Simulation summary

formula & symmetry & theory & r2SCAN resistivity of a square wire of width 8 nm at room temperature [μΩ-cm] \\
\hline
ZnGaAl intermetallic & P3m1, trigonal & DFT (r2SCAN) & 11.0 \\